Calculated properties

r2SCAN gives YBO2Se (space group Cmc21) a ratio of κL in the most conductive direction to that in the least conductive at 300 K (Boltzmann transport, r²SCAN) of 4.38, a 300 K lattice thermal conductivity (LTC) in the lowest-κ direction from r2SCAN Boltzmann transport calculations of 1.47 W m-1 K-1, a mean fractional phonon linewidth ⟨Γ/ω⟩ at T = 300 K from r²SCAN of 6.2 %, a maximum directional lattice thermal conductivity at 300 K from the Boltzmann transport equation with r2SCAN of 6.42 W m-1 K-1, a mean free path above which phonons carry half of the heat at 300 K (Boltzmann transport, r²SCAN) of 13.5 nm and an average LTC at 300 K excluding isotope scattering, from r2SCAN Boltzmann transport calculations of 3.75 W m-1 K-1.
r2SCAN gives NaLaS2 (space group I41/amd) (temperature: 300) a ratio of κL in the most conductive direction to that in the least conductive at 300 K (Boltzmann transport, r²SCAN) of 1.74, a fraction of the phonon thermal conductivity carried by interband tunneling at 300 K (r2SCAN BTE) of 8 % and a fractional four-phonon contribution to the inverse lifetime of heat-carrying phonons at 300 K from Boltzmann transport theory at the r2SCAN level of 32 %.
r2SCAN predicts that PbGeO3 (space group Pm-3m) has a ratio of κL in the most conductive direction to that in the least conductive at 300 K (Boltzmann transport, r²SCAN) of 1.00, a 300 K lattice thermal conductivity (LTC) in the lowest-κ direction from r2SCAN Boltzmann transport calculations of 3.97 W m-1 K-1, a mean fractional phonon linewidth ⟨Γ/ω⟩ at T = 300 K from r²SCAN of 5.7 %, a maximum directional lattice thermal conductivity at 300 K from the Boltzmann transport equation with r2SCAN of 3.97 W m-1 K-1, a mean free path above which phonons carry half of the heat at 300 K (Boltzmann transport, r²SCAN) of 2.0 nm and an average LTC at 300 K excluding isotope scattering, from r2SCAN Boltzmann transport calculations of 3.99 W m-1 K-1.